{"formula": "TeSe", "sg": "No. 5", "xc": "PET-OMAD-S (machine-learned potential)", "cell volume (12 atoms) [Å³]": 333.7, "volume per atom [Å³]": 27.81}
{"formula": "B2 NiMn", "sg": "Pm-3m", "xc": "MEAM (force field)", "cell volume [Å³]": 23.36, "number of atoms in the cell": 2}
{"formula": "BiAgP₂S₆", "sg": "No. 146", "xc": "HSE06 hybrid DFT", "cell volume (hexagonal axes) [Å³]": 792.0, "number of atoms in the cell": 30}
{"formula": "Zn₂AgLu", "sg": "No. 225", "xc": "r2SCAN+SOC", "cell volume [Å³]": 278.1, "number of atoms in the cell": 16}